Q: What does PBEsol give for rhombohedral magnesium carbodiimide (space group No. 166)?
A: The unit cell volume (hexagonal axes) is 130.3 Å³, the number of formula units Z is 3 and the volume per atom is 10.86 Å³.

Task: estimate the PBEsol+D3(BJ) result for tetragonal CsNaBr2 (space group No. 129).
Answer: unit cell volume 278.5 Å³ and number of formula units Z 2

Q: What does SevenNet-0 (machine-learned potential) give for hexagonal iron palladium (space group No. 194)?
A: The unit cell volume (4 atoms) is 55.93 Å³ and the volume per atom is 13.98 Å³.

Task: estimate the r2SCAN+rVV10 result for tetragonal CsPdPtGe2 (space group No. 107).
Answer: unit cell volume (Z = 2) 258.9 Å³

Task: estimate the r²SCAN result for rhombohedral Sr2CaPt7B2 (space group No. 166).
Answer: unit cell volume (hexagonal axes) 616.3 Å³ and number of atoms in the cell 36

Task: estimate the HSE06 result for BaPt3Cu2 (space group P6/mmm).
Answer: unit cell volume (6 atoms) 109.0 Å³

Q: What does SevenNet-0 (machine-learned potential) give for Hf5NbN6 (space group C2/m)?
A: The unit cell volume (Z = 2) is 279.1 Å³.

Q: What does r²SCAN give for inverse spinel magnesium orthostannate (space group No. 74)?
A: The unit cell volume (Z = 4) is 322.0 Å³ and the volume per atom is 11.50 Å³.

Q: What does r2SCAN+rVV10 give for CrVO4-type indium orthophosphate (space group No. 63)?
A: The unit cell volume (24 atoms) is 287.5 Å³.

Q: What does PBEsol give for orthorhombic CoPt (space group No. 62)?
A: The unit cell volume (8 atoms) is 103.8 Å³.

Q: What does SevenNet-l3i5 (machine-learned potential) give for orthorhombic Mg3Hf3NiPd5 (space group No. 35)?
A: The unit cell volume (24 atoms) is 426.9 Å³.

Task: estimate the r²SCAN result for orthorhombic GaSi3C3N (space group No. 38).
Answer: unit cell volume 168.2 Å³, number of formula units Z 2 and volume per atom 10.51 Å³

Q: What does MACE-MPA-0 (machine-learned potential) give for rhombohedral ordered Sn0.5Ge0.5Sb (space group No. 160)?
A: The unit cell volume (hexagonal axes, 12 atoms) is 392.7 Å³ and the volume per atom is 32.72 Å³.

Q: What does r²SCAN give for tetragonal Ba3Ti2O6 (space group No. 139)?
A: The unit cell volume (Z = 2) is 345.6 Å³.

Task: estimate the HISS result for tetragonal Pt5Ni (space group No. 123) (remark: doubtful).
Answer: unit cell volume 87.65 Å³ and number of atoms in the cell 6

Q: What does LDA give for CsKAgF5 (space group Pmmm)?
A: The unit cell volume (Z = 1) is 143.6 Å³.